First-principles data

Formula; Space group; Theory; Remark; ω_max(Γ) [cm⁻¹]
CaNbSi2O7; C2; r²SCAN; without LO-TO splitting; 1023